DFT results

wurtzite-derived ZnSiN2, substitutional cobalt on the zinc site, 1/8 substitution by DFT-PBEsol → total spin magnetic moment of the cell 3 μB, largest local spin magnetic moment μ_spin 2.262 μB
β-SeO2 in Pmc21, Fe substituting for Se (site 1 of 2), 12.5% Fe by rVV10 → total spin magnetic moment of the cell 4 μB, largest local spin magnetic moment μ_spin 3.014 μB
benitoite-type BaSi4O9, substitutional antimony on the silicon site (6-fold site), 1/8 substitution by DFT-PBEsol → total spin magnetic moment of the cell 0.998 μB, largest local spin magnetic moment μ_spin 0.300 μB
H6Cu3NiO6Cl2 in R-3m, neutral oxygen self-interstitial, 36-atom host supercell by rMS-RPBEl → total spin magnetic moment of the cell 10 μB, largest local spin magnetic moment μ_spin 1.677 μB